Mo2STe3 (space group P3m1), biaxial ε∥ = +1%, (0001) plane by rev-vdW-DF2 → lattice constant a 3.485 Å, lattice parameter c 27.13 Å, ρ_calc 7.059 g/cm³, mean nearest-neighbour distance 2.645 Å, d_min(S–first shell) 2.468 Å, maximum distance from S to its first-shell neighbors 2.469 Å
PbB4O7 (space group Pmn21), Bi_Pb by r²SCAN with HSE06 band edges (remark: further charges may be stable) → unpaired electron count at charge +1 0.00, unpaired electron count at charge 0 1, unpaired electron count at charge -1 2
MnPt2 (space group Immm) by PET-OMat-S (machine-learned potential) (remark: not the ground state) → frequency of the lowest Γ-point optical mode (negative values denote imaginary frequencies) 90.89 cm⁻¹
ThOS (space group P4/nmm), temperature: 600 K by DFT-r2SCAN → lattice contribution to the thermal conductivity along a within one grain of size 100 nm 4.2 W m-1 K-1, lattice thermal conductivity κL of an individual 100 nm crystallite along the b axis 4.2 W m-1 K-1, grain-interior phonon thermal conductivity parallel to c at 100 nm grain size 2.1 W m-1 K-1
W3Mo (space group P4/nmm), with the lattice vectors of Ta3Mo by DFT-HSE06 (remark: doubtful) → electronic DOS in a window of about ±0.2 eV centered on the Fermi energy 0.379 states/eV per atom
O-form P2O5, Cl_O, on the 16b lattice site at 0.08, 0.31, 0.02 by r²SCAN with HSE06 band edges (remark: further charges may be stable) → 0–0 transition energy for hole capture starting from charge state -1 4.55 eV, lattice reorganization energy λ (h⁺ capture, initial q = -1) 1.71 eV, mean phonon energy ħω for hole capture at q = -1 66 meV, HR factor S, lower limit (h⁺ capture, charge state -1) 26.0, classical barrier for nonradiative hole capture in charge state -1 1.18 eV, vertical emission energy for radiative hole capture by the -1 state 2.84 eV
cubic double perovskite Sr2CaWO6 by DFT-r2SCAN → me* 0.91 m0
LiYCu2As2 (space group P-3m1) by DFT-r2SCAN → plasma frequency 1.58 eV, root-mean-square Fermi velocity 5.75 ×10⁵ m/s, resistivity–mean free path product (ρλ) 117 ×10⁻¹⁶ Ω m², min. plasma freq. 1.56 eV, maximum Drude plasma frequency 1.61 eV, resistivity × MFP along the best axis 112 ×10⁻¹⁶ Ω m²
AuAg6Zn2 (space group C2/m) by r²SCAN+SOC (remark: doubtful) → electronic DOS in a window of about ±0.2 eV centered on the Fermi energy 0.232 states/eV per atom
YIrGa3 (space group Pm-3m) by DFT-r2SCAN → mean Y Bader volume 14.6 Å³, mean Ir Bader volume 22.5 Å³, mean Ga Bader volume 16.6 Å³
CaFeRhAs2 (space group I-4m2) by DFT-r2SCAN → ρ_calc 6.42 g/cm³
AcAlWO6 (space group P-31c) by DFT-r2SCAN → V/N 13.4 Å^3/atom
InGa2AlSb2As2 (space group Cm) by DFT (LDA) → frequency of the lowest Γ-point optical mode (negative values denote imaginary frequencies) 45.25 cm⁻¹
tetragonal Ca4As2O(103)/trigonal MgAl2C2(0001) junction by r²SCAN+rVV10 with HSE06 band edges → Ev(Ca4As2O) - Ev(MgAl2C2) -0.29 eV, Ec(Ca4As2O) - Ec(MgAl2C2) -0.95 eV
Cu3NiS4 (space group I-42m) by r²SCAN+SOC → orbital contribution to the Ni magnetic moment with spins oriented along the c axis 0.067 μB, Ni orbital moment for magnetization along [110] 0.068 μB
MoCr2Ga (space group Ama2) by DFT-r2SCAN → C11 305 GPa, C12 50.3 GPa, C13 49.5 GPa, C22 270 GPa, C23 80.1 GPa, C33 246 GPa